Simulation summary

Within PBEsol+DMFT, RuRhPt2Al4 (space group P4mm) is found to have an electronic heat capacity coefficient γ of 6.576 mJ/(mol K²). RhNi3Cu4 (space group I4/mmm) (pressurized to 15 GPa) was studied in PBEsol+DMFT, where its electronic heat capacity coefficient γ equals 60.824 mJ/(mol K²). Within PBEsol+DMFT, the (110) surface of Rh3NiGa2 (space group P4/mmm) (4.2 Å film) is found to have an electronic heat capacity coefficient γ of 20.106 mJ/(mol K²). LaNiRhSn2 (space group P4/nmm) was studied in PBEsol+DMFT, where its electronic heat capacity coefficient γ equals 6.570 mJ/(mol K²). Within PBEsol+DMFT, ordered Hf0.5Zr0.5TaV2Ge2 (space group I4mm) is found to have an electronic heat capacity coefficient γ of 7.032 mJ/(mol K²). Within PBEsol+DMFT, Pd9NiSb2 (space group P4/mmm) is found to have an electronic heat capacity coefficient γ of 36.78 mJ/(mol K²). Within PBEsol+DMFT, Cr2Co3Cu (space group P4/mmm) (same cell size and shape as Cr2Rh3Cu) is found to have an electronic heat capacity coefficient γ of 40.800 mJ/(mol K²). Pd7In (space group I4/mmm) was studied in PBEsol+DMFT, where its electronic heat capacity coefficient γ equals 21.848 mJ/(mol K²). Within PBEsol+DMFT, A15 triniobium tin (Nb3Sn) (space group Pm-3n) (under uniaxial strain of -2% in the [111] direction) is found to have an electronic heat capacity coefficient γ of 19.276 mJ/(mol K²). Measurements on unstrained Nb3Sn (Pm-3n) find a Sommerfeld coefficient of 54 mJ/(mol K²) (0 K, sintered powder, in 52 kG field). Zr6Fe7 (space group R-3m) was studied in PBEsol+DMFT, where its electronic heat capacity coefficient γ equals 106.83 mJ/(mol K²). Within PBEsol+DMFT, V2Se3 (space group R-3c) (remark: not the ground state) is found to have an electronic heat capacity coefficient γ of 28.090 mJ/(mol K²). La2Pd3ZnSb4 (space group P-4m2) was studied in PBEsol+DMFT, where its electronic heat capacity coefficient γ equals 9.43 mJ/(mol K²). CaNi2Ga (space group R-3m) was studied in PBEsol+DMFT, where its electronic heat capacity coefficient γ equals 7.668 mJ/(mol K²). Ti2Mo2C3 (space group R-3m) was studied in PBEsol+DMFT, where its electronic heat capacity coefficient γ equals 9.989 mJ/(mol K²). Within PBEsol+DMFT, Rh2In3Sn (space group Fmm2) is found to have an electronic heat capacity coefficient γ of 6.174 mJ/(mol K²). a TaNiGe(0 0 1) slab (space group Pnma) (slab thickness = 3.6 Å) was studied in PBEsol+DMFT, where its electronic heat capacity coefficient γ equals 5.523 mJ/(mol K²). Within PBEsol+DMFT, FeN (space group I4/mmm) is found to have an electronic heat capacity coefficient γ of 71.40 mJ/(mol K²). Co3Fe (space group Pmmn) was studied in PBEsol+DMFT, where its electronic heat capacity coefficient γ equals 48.64 mJ/(mol K²). Within PBEsol+DMFT, SrRu2Ga5 (space group Immm) (under +4.5% shear between [010] and [100]) is found to have an electronic heat capacity coefficient γ of 10.688 mJ/(mol K²). Within PBEsol+DMFT, PdGeSe4 (space group P2/m) (+1% biaxial strain in the (100) plane) is found to have an electronic heat capacity coefficient γ of 2.640 mJ/(mol K²). TiSnS2Te2 (space group P3m1) (same cell size and shape as ZrSnS2Te2) was studied in PBEsol+DMFT, where its electronic heat capacity coefficient γ equals 3.324 mJ/(mol K²). Within PBEsol+DMFT, HfFe2 (space group Fd-3m) (on the lattice of HfMo2) is found to have an electronic heat capacity coefficient γ of 66.63 mJ/(mol K²). Within PBEsol+DMFT, HfTiZnIn (space group P4mm) is found to have an electronic heat capacity coefficient γ of 12.324 mJ/(mol K²). CoPt2Al4 (space group R-3m) (-1.2% biaxial strain in the (0001) plane) was studied in PBEsol+DMFT, where its electronic heat capacity coefficient γ equals 2.667 mJ/(mol K²).